Computed values

Task: estimate the r2SCAN result for tetragonal Zr2Pd9Bi in P4/mmm, No. 123.
Answer: mean Bader basin volume (Zr) 12.4 Å³, mean Bader basin volume (Pd) 17.0 Å³ and mean Bader basin volume (Bi) 19.4 Å³